DFT-r2SCAN gives V2Mn3CoGa2 in R3m a magnetic moment of 7.70 μB/formula unit. optB88-vdW predicts that MoVS2Se2 in P-6m2 has a magnetic moment of 0.70 μB per formula unit. DFT-PBEsol gives CaMnFeC2 in Fdd2 a total magnetic moment per formula unit of 0.23 μB. DFT-PBEsol gives MgNi2O3 in C2/m (remark: doubtful: two programs disagree under PBEsol; another spin order may be lower) a total magnetic moment of 2.00 μB per formula unit.